DFT results

When pyrophanite (manganese titanate) (R-3, no. 148) is calculated with spin-polarised G0W0@HSE06 (with r2SCAN+U's spin-orbit coupling added), the exchange splitting of the conduction band minimum from G0W0 on top of HSE06 including spin-orbit coupling is 0.00 eV, the fundamental gap from one-shot GW on top of HSE06 including spin–orbit effects is 4.21 eV and the energy of the lowest unoccupied d state above the CBM (G0W0 on HSE06, with SOC) is 0.00 eV.